Simulation summary

Task: estimate the r2SCAN result for Sc4SSe5 (C2/m).
Answer: minimum distance from Sc to its nearest neighbors 2.571 angstrom and largest Sc–ligand distance in the first coordination shell 2.779 angstrom